According to DFT (r2SCAN), orthorhombic CsFeNiSb2 (Pmma, no. 51) has a conventional cell volume (20 atoms) of 567.8 Å³ and a volume per atom of 28.39 Å³.

At the PET-OMat-S (machine-learned potential) level, tetragonal Au5NiBi (P4/mmm, no. 123) shows a conventional cell volume (7 atoms) of 138.9 Å³.

According to DFT (r2SCAN), Au3PbBi2 (P-6m2) has a conventional cell volume (6 atoms) of 157.9 Å³.

At the DFT (r2SCAN) level, cubic Sr2TiTaO6 (Fm-3m, no. 225) shows a conventional cell volume (40 atoms) of 502.4 Å³ and a volume per atom of 12.56 Å³.

According to r2SCAN+rVV10, monoclinic ZrTeSe (C2/m, no. 12) has a conventional cell volume of 1246 Å³, a number of formula units Z of 12 and a volume per atom of 34.60 Å³.

According to DFT-PBEsol, orthorhombic VRuO4 (Cmmm, no. 65) has a conventional cell volume of 119.6 Å³ and a number of formula units Z of 2.

According to vdW-DF2, orthorhombic magnesium metastannate (Cmcm, no. 63) has a conventional cell volume (Z = 4) of 234.6 Å³.

At the hybrid DFT (HSE06) level, Cs3P7 (P41) shows a conventional cell volume of 1422 Å³ and a number of atoms in the cell of 40.

According to DFT (r2SCAN), V3Ru4Ni (I4/mmm) has a conventional cell volume of 208.7 Å³, a number of atoms in the cell of 16 and a volume per atom of 13.04 Å³.

According to DFT-PBE, BC8 germanium has a conventional cell volume (16 atoms) of 352.2 Å³ and a volume per atom of 22.01 Å³.

At the DFT (r2SCAN) level, cubic Co28Ni (I-43m, no. 217) shows a conventional cell volume (Z = 2) of 629.9 Å³ and a volume per atom of 10.86 Å³.

At the DFT-PBE level, B2 MgLu shows a conventional cell volume of 51.66 Å³ and a number of formula units Z of 1.